PET-MAD-S 1.6 (machine-learned potential) gives PbSnO3 [R-3c] a conventional cell volume (hexagonal axes) of 406.1 Å³ and a number of atoms in the cell of 30. SevenNet-0+D3(BJ) (machine-learned potential) predicts that LaScO3 [I4/mcm] has a unit cell volume of 262.7 Å³, a number of atoms in the cell of 20 and a volume per atom of 13.14 Å³. r2SCAN+rVV10 gives LiCaI₃ [P2₁/m, No. 11] a cell volume V of 372.8 Å³, a number of formula units Z of 2 and a volume per atom of 37.28 Å³. optB88-vdW gives Ba₂HfPdO₆ [Fm3̄m, No. 225] a volume of the unit cell (40 atoms) of 557.9 Å³ and a volume per atom of 13.95 Å³. r2SCAN+D3(BJ) predicts that Hf2S2SeTe [Pm] has a conventional cell volume of 151.5 Å³ and a number of formula units Z of 1. PBEsol predicts that Ga₆AlSb₃As₄ [R3m, No. 160] has a unit cell volume (hexagonal axes) of 1057 Å³ and a number of atoms in the cell of 42. r2SCAN gives NaRu₂P₂ [I4/mmm, No. 139] a volume of the conventional unit cell (10 atoms) of 155.0 Å³. SevenNet-0 (machine-learned potential) gives InGaS₂Te [Imm2, No. 44] a conventional cell volume (Z = 4) of 611.1 Å³. r2SCAN predicts that SnSi3Ge4 [Fmm2] has a unit cell volume of 737.1 Å³ and a number of formula units Z of 4. r2SCAN+rVV10 gives Rb₃K₅Be₈O₁₂ [Pm, No. 6] a cell volume V (28 atoms) of 410.8 Å³. r2SCAN gives Sc₂InAl [Fm3̄m, No. 225] a conventional cell volume of 332.8 Å³ and a number of formula units Z of 4. PBE+D3(BJ) gives TiIrBr₆ [C2, No. 5] a unit-cell volume of 422.6 Å³ and a number of atoms in the cell of 16.